First-principles data

r2SCAN+U run on Lu₂NiO₄ (space group P1̄) finished: net magnetic moment = 0.00 μB per formula unit
DFT-PBEsol run on NaCl-type neodymium monoxide (remark: other calculations of this phase find no net moment) finished: total magnetic moment = 3.63 μB/formula unit
DFT (r2SCAN) run on Ca₂(CN₂)F₂ (space group P3̄m1) finished: net moment = 0.00 μB/formula unit
PW91 run on CaMn₄O₈ (space group R3̄m) finished: net moment = 10.00 μB/formula unit
r2SCAN+rVV10 run on Mn₃Si₄ (space group I4/mmm) finished: magnetic moment = 0.81 μB per formula unit
hybrid DFT (HSE06) run on Zn₃WO₆ (space group R3) finished: total magnetic moment per formula unit = 0.00 μB
hybrid DFT (HSE06) run on CeZnGe (space group P63/mmc) (remark: other calculations of this phase find no net moment) finished: total magnetic moment per formula unit = 1.50 μB
DFT (LDA) run on Au₅CoNi₂ (space group I4/mmm) (remark: another spin order may be lower) finished: total magnetic moment = 2.57 μB per formula unit
DFT (r2SCAN) run on half-Heusler FeTiTe finished: net magnetic moment per formula unit = 0.00 μB
r2SCAN+rVV10 run on MgCd₄Te₅ (space group I4̄m2) finished: net magnetic moment = 0.00 μB per formula unit
DFT (r2SCAN) run on Sc₂BiSb (space group R3̄m) finished: total magnetic moment per formula unit = 0.00 μB
DFT (r2SCAN) run on HfMnAuRh (space group F4̄3m) (remark: another spin order may be lower) finished: magnetic moment = 4.67 μB per formula unit